DFT results

crystal, symmetry, method, result
WCrRuPt, Pmmm, r2SCAN, "ε″ (interband, 0.5 eV) 48; ε″ (interband, 0.75 eV) 58; ε″ (interband, 1 eV) 64; ε″ (interband, 1.25 eV) 59; ε″ (interband, 1.5 eV) 56; ε″ (interband, 2 eV) 37"
trigonal AuNiSn₂, No. 164, r2SCAN, "ε″ (interband, 0.5 eV) 52; ε″ (interband, 0.75 eV) 37; ε″ (interband, 1 eV) 38; ε″ (interband, 1.25 eV) 28; ε″ (interband, 1.5 eV) 22; ε″ (interband, 2 eV) 19"
La3Pt2Zn2Ge4, Immm, r2SCAN, "ε″ (interband, 3 eV) 15; ε″ (interband, 5 eV) 9.4"
tetragonal Au₂Ga₂Y, No. 129, r2SCAN, "ε″ (interband, 0.5 eV) 50; ε″ (interband, 0.75 eV) 37; ε″ (interband, 1 eV) 22; ε″ (interband, 1.25 eV) 16; ε″ (interband, 1.5 eV) 20; ε″ (interband, 2 eV) 14"
tetragonal Ga₂Ir₂Y, No. 129, r2SCAN, "ε″ (interband, 3 eV) 14; ε″ (interband, 5 eV) 6.7"
Nb5Ga2As, I4/mcm, r2SCAN, "ε″ (interband, 3 eV) 18; ε″ (interband, 5 eV) 10"
hexagonal Fe₆GeZn, No. 187, r2SCAN, "ε″ (interband, 0.5 eV) 75; ε″ (interband, 0.75 eV) 48; ε″ (interband, 1 eV) 34; ε″ (interband, 1.25 eV) 27; ε″ (interband, 1.5 eV) 27; ε″ (interband, 2 eV) 22"
hexagonal Nb₃Se₄, No. 176, r2SCAN, "ε″ (interband, 0.5 eV) 8.8; ε″ (interband, 0.75 eV) 4.6; ε″ (interband, 1 eV) 5.7; ε″ (interband, 1.25 eV) 8.2; ε″ (interband, 1.5 eV) 14; ε″ (interband, 2 eV) 11"